PdK2O2 (Immm) | SevenNet-0 (machine-learned potential) | volume of the unit cell (10 atoms): 180.1 Å³ | volume per atom: 18.01 Å³